Crystal, Symmetry, Functional, Result
Sn3VLa, "P63/mmc, no. 194", r²SCAN, "electrons per atom (filled shells, La 5d) 2.1; band centre from the Fermi level (filled shells, La 5d) -2.80 eV; electrons per atom (filled shells, La 4f) 0.2; band centre from the Fermi level (filled shells, La 4f) -1.29 eV; electrons per atom (filled shells, V 3d) 4.0; band centre from the Fermi level (filled shells, V 3d) -1.44 eV"
C13H16N2O6, "P-1, no. 2", r2SCAN+rVV10 shifted to the HSE06 gap, onset of direct absorption at 1 per μm 4.56 eV; theoretical onset above band gap 0.09 eV; onset of direct absorption at 10 per μm 4.69 eV; direct absorption at 589 nm 0.00 per μm; efficiency of an ideal solar cell 0.5 μm thick by direct absorption 0.0 %